{"compound": "Al6AsP5", "space_group": "P31m, #157", "method": "PBE", "volume of the unit cell (12 atoms) [Å³]": 255.5}